PBE run on Li7CuO3(O2)4 (space group Cm) finished: total spin moment = 0.24 μB per formula unit
PBEsol run on Fe₂PtNi₅ (space group P4/mmm) (remark: another spin order may be lower) finished: total spin moment = 9.36 μB per formula unit
r2SCAN run on Th₄Ru₇Sb₆ (space group Im3̄m) finished: total spin moment = 0.00 μB per formula unit
HSE06 run on ZnSO4 (space group Cmcm) finished: total spin moment = 0.00 μB per formula unit